Calculated properties

Calculations on Fm-3m Au(111) on F-43m BeTe(111)B, fit 3 with r2SCAN+rVV10 with HSE06 band edges (remark: this method failed a lab check: a barrier's change between two metals on one substrate) yield an electron barrier of 1.83 eV and a hole barrier of 0.555 eV. With r2SCAN+rVV10 with HSE06 band edges, we obtain for cubic CaS(100) with a bcc Ta(110) overlayer (remark: this method failed a lab check: a barrier's change between two metals on one substrate) an electron barrier of 0.198 eV and a hole barrier of 3.20 eV. With r2SCAN+rVV10 with HSE06 band edges, we obtain for rock-salt CdO(100) with a cubic V3Sb(100) overlayer (remark: this method failed a lab check: a barrier's change between two metals on one substrate) an electron barrier of -1.22 eV and a hole barrier of 2.09 eV. Calculations on TaN on AlGaN2(10-10) with r2SCAN with HSE06 band edges (remark: this method failed its lab check) yield an electron barrier of 0.34 eV and a hole barrier of 3.85 eV. Calculations on a VP contact on Ge(001) with r2SCAN with HSE06 band edges (remark: this method failed its lab check) yield an electron barrier of 0.68 eV and a hole barrier of -0.02 eV. With r2SCAN with HSE06 band edges, we obtain for a Ca5Si3 contact on Si(001), with interfacial Sn (remark: this method failed its lab check) an electron barrier of 0.70 eV and a hole barrier of 0.42 eV. With r2SCAN+rVV10 with HSE06 band edges, we obtain for monoclinic SrNb2O6(101) with a tetragonal Hf3Si2(100) overlayer (remark: this method failed a lab check: a barrier's change between two metals on one substrate) an electron barrier of 0.24 eV and a hole barrier of 4.27 eV. Calculations on a MoRh3 contact on AlAs(001) with r2SCAN with HSE06 band edges (remark: this method failed its lab check) yield an electron barrier of 0.97 eV and a hole barrier of 1.02 eV. With r2SCAN+rVV10 with HSE06 band edges, we obtain for cubic PbTiO3(100) with a monoclinic Nb6C5(021) overlayer (remark: this method failed a lab check: a barrier's change between two metals on one substrate) an electron barrier of 0.17 eV and a hole barrier of 2.54 eV. Calculations on olivine-type Ca2GeO4(100) with a hexagonal NbB2(11-20) overlayer with r2SCAN+rVV10 with HSE06 band edges (remark: this method failed a lab check: a barrier's change between two metals on one substrate) yield an electron barrier of 1.30 eV and a hole barrier of 4.15 eV. With r2SCAN+rVV10 with HSE06 band edges, we obtain for Fm-3m Al(111) on F-43m ScNiSb(110) (remark: this method failed a lab check: a barrier's change between two metals on one substrate) an electron barrier of 0.258 eV and a hole barrier of 0.102 eV. With r2SCAN+rVV10 with HSE06 band edges, we obtain for rock-salt CdO(100) with a cubic LaS(100) overlayer (remark: this method failed a lab check: a barrier's change between two metals on one substrate) an electron barrier of -1.17 eV and a hole barrier of 2.05 eV. With r2SCAN with HSE06 band edges, we obtain for an Er3Si5 contact on GaP(110) (remark: this method failed a lab check: a barrier's change between two contacts on one III–V crystal; this method failed a lab check: a barrier's change between two nitrides or other such compounds on Si or Ge; 4f levels left out) an electron barrier of 1.12 eV and a hole barrier of 1.12 eV. With r2SCAN+rVV10 with HSE06 band edges, we obtain for Cmcm Pd3S(110) on F-43m GaN(110) (remark: this method failed a lab check: a barrier's change between two metals on one substrate) an electron barrier of 1.30 eV and a hole barrier of 1.70 eV. With r2SCAN+rVV10 with HSE06 band edges, we obtain for the PbF2(111) (fluorite type)–Bi(0001) interface an electron barrier of 2.39 eV. With r2SCAN+rVV10 with HSE06 band edges, we obtain for Pm-3m LaMg(110) on Pmc21 ScAlN2(110) [wurtzite (10-10)] (remark: this method failed a lab check: a barrier's change between two metals on one substrate) an electron barrier of 1.34 eV and a hole barrier of 2.87 eV. Calculations on hexagonal WSe2(0001) with a L21 Co2FeAl(111) overlayer with r2SCAN+rVV10 with HSE06 band edges (remark: this method failed a lab check: a barrier's change between two metals on one substrate) yield an electron barrier of 0.54 eV and a hole barrier of 0.87 eV. With r2SCAN with HSE06 band edges, we obtain for a ZrRuSi contact on GaN(10-10) (remark: this method failed its lab check) an electron barrier of 1.16 eV and a hole barrier of 2.00 eV. Calculations on α-Mg3Sb2(10-11) with a cubic ScS(100) overlayer with r2SCAN+rVV10 with HSE06 band edges (remark: this method failed a lab check: a barrier's change between two metals on one substrate) yield an electron barrier of -0.168 eV and a hole barrier of 0.686 eV. Calculations on Fm-3m TiN(100) on P-6m2 InSe(0001) with r2SCAN+rVV10 with HSE06 band edges (remark: this method failed a lab check: a barrier's change between two metals on one substrate) yield an electron barrier of -0.491 eV and a hole barrier of 1.59 eV. With r2SCAN+rVV10 with HSE06 band edges, we obtain for Pm-3m HfIr3(100) on P-421m BaTe3(001) (remark: this method failed a lab check: a barrier's change between two metals on one substrate) an electron barrier of 0.35 eV and a hole barrier of 1.03 eV. Calculations on tetragonal ZnGa2Se4(100) with a tetragonal FePt(001) overlayer with r2SCAN+rVV10 with HSE06 band edges (remark: this method failed a lab check: a barrier's change between two metals on one substrate) yield an electron barrier of 1.52 eV and a hole barrier of 0.91 eV. With r2SCAN with HSE06 band edges, we obtain for a Sc5Pb3 contact on ZnO(000-1) (remark: this method failed its lab check) an electron barrier of -0.12 eV and a hole barrier of 2.62 eV. With r2SCAN+rVV10 with HSE06 band edges, we obtain for the La2SiO5(−101) (X1 oxyorthosilicate type)–Tl(0001) interface an electron barrier of 2.54 eV.